Task: estimate the r2SCAN+rVV10 result for Tl$_{3}$InCl$_{6}$ (space group P4$_{2}$/m, no. 84).
Answer: electrons per atom (filled shells, Cl 3p) 5.4 and band centre from the valence band top (filled shells, Cl 3p) -1.59 eV

Q: What does r²SCAN give for Sc5Mg2Ir2Pd (space group P4/mbm)?
A: The electrons per atom (filled shells, Sc 3d) is 1.9, the band centre from the Fermi level (filled shells, Sc 3d) is -1.99 eV, the electrons per atom (filled shells, Ir 5d) is 8.2, the band centre from the Fermi level (filled shells, Ir 5d) is -2.87 eV, the electrons per atom (filled shells, Pd 4d) is 9.3 and the band centre from the Fermi level (filled shells, Pd 4d) is -3.53 eV.

Q: What does r2SCAN+rVV10 give for K$_{2}$Ag$_{2}$TeSe$_{4}$ (space group C2/m, no. 12)?
A: The electrons per atom (filled shells, Te 5p) is 3.1, the electrons per atom (filled shells, Se 4p) is 4.8 and the band centre from the Fermi level (filled shells, Se 4p) is -2.62 eV.

Q: What does r²SCAN give for Nb6SnTe (space group Pm-3)?
A: The electrons per atom (filled shells, Te 5s) is 1.5, the band centre from the Fermi level (filled shells, Te 5s) is -13.31 eV, the electrons per atom (filled shells, Te 5p) is 3.9 and the band centre from the Fermi level (filled shells, Te 5p) is -5.50 eV.

Q: What does r2SCAN+rVV10 give for Ti2SeS3 (space group R-3m)?
A: The electrons per atom (filled shells, Ti 3d) is 2.6, the electrons per atom (filled shells, Se 4p) is 4.4, the band centre from the Fermi level (filled shells, Se 4p) is -2.72 eV, the electrons per atom (filled shells, S 3p) is 4.6 and the band centre from the Fermi level (filled shells, S 3p) is -3.13 eV.

Q: What does r²SCAN give for monoclinic potassium gadolinium tungstate?
A: The electrons per atom (filled shells, K 3p) is 6.0, the band centre from the valence band top (filled shells, K 3p) is -11.01 eV, the electrons per atom (filled shells, Gd 5d) is 1.1, the band centre from the valence band top (filled shells, Gd 5d) is -2.59 eV, the electrons per atom (filled shells, Gd 4f) is 7.1 and the band centre from the valence band top (filled shells, Gd 4f) is -1.85 eV.

Task: estimate the r²SCAN result for Y2Pt3AlSi4 (space group P-4m2).
Answer: electrons per atom (filled shells, Y 4d) 2.2, band centre from the Fermi level (filled shells, Y 4d) -3.01 eV, electrons per atom (filled shells, Pt 5d) 8.9, band centre from the Fermi level (filled shells, Pt 5d) -4.73 eV, electrons per atom (filled shells, Al 3p) 2.2 and band centre from the Fermi level (filled shells, Al 3p) -4.94 eV

Q: What does r²SCAN give for V$_{2}$Mn$_{4}$Ga$_{3}$C$_{3}$ (space group C2/c, no. 15)?
A: The electrons per atom (filled shells, V 3d) is 3.9, the band centre from the Fermi level (filled shells, V 3d) is -2.72 eV, the electrons per atom (filled shells, Mn 3d) is 5.6, the band centre from the Fermi level (filled shells, Mn 3d) is -2.88 eV, the electrons per atom (filled shells, Ga 4s) is 1.2 and the band centre from the Fermi level (filled shells, Ga 4s) is -6.76 eV.